{"formula": "Pt", "sg": "I4/mmm", "xc": "EAM (force field)", "energy relative to the face-centred cubic (fcc) structure [meV per atom]": 56.70}
{"formula": "Hf12N13(31-42) surface", "sg": "R-3, #148", "xc": "DFT-PBEsol", "electron work function [eV]": 2.37}
{"formula": "MnAlPa2O8", "sg": "C2/m, #12", "xc": "DFT-r2SCAN", "effective electron mass in the b direction [mₑ]": 0.93, "electron effective mass m_e* along the a direction [mₑ]": 8.7}
{"formula": "Cu4Al3(11-20) surface", "sg": "R-3, #148", "xc": "DFT-r2SCAN", "electron work function [eV]": 4.50}
{"formula": "TiRuSn", "sg": "Pnma, #62", "case": "119Sn nuclear gamma resonance (NGR) spectrum", "xc": "DFT-r2SCAN", "isomer shift (IS) at the Sn site relative to CaSnO3 or SnO2 [mm/s]": 1.44, "tin quadrupole splitting Δ [mm/s]": -0.94, "EFG tensor eigenvalue V_zz for Sn [×10²¹ V/m²]": 11.3, "EFG asymmetry (Sn)": 0.07}
{"formula": "Co13Ni2", "sg": "P-1, #2", "xc": "DFT-r2SCAN", "Co 3d partial density of states at the Fermi level per eV per Co atom": 0.78, "Ni 3d partial density of states at the Fermi level per eV per Ni atom": 0.85}
{"formula": "V2ReH", "sg": "I-4m2, #119", "xc": "phonons alone in r²SCAN, at 300 K", "electron mean free path λ at 300 K (r2SCAN) [nm]": 11.0}
{"formula": "Ba2TaNbO6", "sg": "Fm-3m", "xc": "DFT-r2SCAN", "remark": "The state that began with all its spins parallel has lost its moments, and lies 1.3 meV per spin above this order in r2SCAN, which is far less than parallel spins do in the model. So its spins don't follow the model, and none of these values can be relied on", "Curie-Weiss temperature θ_CW [K]": -128}
{"formula": "UNiGe", "sg": "Pnma, #62", "xc": "DFT-r2SCAN", "V/N [A^3/atom]": 17.9}
{"formula": "Mg6Ni16Ge7", "sg": "Fm-3m, #225", "xc": "DFT-r2SCAN", "remark": "metallic, and in good metals electrons carry most of the heat", "ratio of bulk modulus to shear modulus": 2.28, "P-wave velocity V_P [km/s]": 5.79, "shear wave velocity [km/s]": 3.04, "average sound speed v_avg [km/s]": 3.40, "Debye temperature θ_D [K]": 432, "lower limit of lattice thermal conductivity [W m⁻¹ K⁻¹]": 1.2}
{"formula": "Zn3Se2Te", "sg": "C222, #21", "xc": "DFT-r2SCAN", "directionally averaged hole effective mass (harmonic mean) [mₑ]": 0.384}
{"formula": "perovskite rubidium cobalt trifluoride", "xc": "r²SCAN+D4", "spin moment per Co atom [μ_B]": 2.59, "measured": "RbCoF3 (phase not stated): ordered moment = 3 μB (for Co, 4.2 K)"}